Simulation summary

With r2SCAN meta-GGA, we obtain for intermetallic Pd$_3$Au$_2$Al$_4$ [C2/m] a width of hyperbolic range of 0.00 eV and a mean interband ε2 from 800 to 2500 nm of 35.
With r2SCAN meta-GGA, we obtain for Ga3Al2P2As3 [R3m] a volume of 21.8 Å³/atom.
With r2SCAN meta-GGA, we obtain for Sb on Sn's site next to a vacancy of Sn in rutile SnO2 [P42/mnm] (remark: Sb_Sn–v_Sn can rearrange into a lower defect) a metastable transition level above valence band (-1/-2) of 0.90 eV.
With r2SCAN meta-GGA, we obtain for Eu2SiO4 [P21/c] an electrons per atom (filled shells, O 2p) of 5.0 and a band centre from the valence band top (filled shells, O 2p) of -6.50 eV.
With r2SCAN + spin-orbit coupling, we obtain for Ti$_3$V$_3$Sb$_2$ (titanium vanadium antimonide) [R32] an orbital moments (spins along a, V) of -0.013 μB.
With r2SCAN meta-GGA, we obtain for BaPt$_2$GaSi (barium platinum gallium silicide) [P4/nmm] a states at Fermi level with spin-orbit coupling of 0.62 per eV per atom.
Calculations on RbCu$_2$I$_3$ (rubidium copper iodide) [Cmcm] with r2SCAN+rVV10 yield an energy of formation of -0.69 eV/atom.
Calculations on intermetallic Pt$_3$In [P6$_3$/mmc] with r2SCAN meta-GGA yield a states at Fermi level with spin-orbit coupling of 0.71 per eV per atom.
Calculations on alpha-(UO$_2$)$_2$(C$_2$O$_4$)(OH)$_2$·2H$_2$O with r2SCAN+rVV10 yield an energy of formation of -1.89 eV/atom.
With r2SCAN meta-GGA, we obtain for intermetallic YCuAgAl [F$\bar{4}$3m] an interband ε2 (0.5 eV) of 15, an interband ε2 (0.75 eV) of 22, an interband ε2 (1 eV) of 28, an interband ε2 (1.25 eV) of 23, an interband ε2 (1.5 eV) of 19 and an interband ε2 (2 eV) of 16.
Calculations on Sc2Rh5InGe2 [P4/mbm] with r2SCAN meta-GGA yield a states at the Fermi level of 0.32 per eV per atom.
With PBEsol+U, we obtain for double perovskite MoNiBa$_2$O$_6$ (remark: without LO-TO splitting) a top optical phonon of 783 cm-1.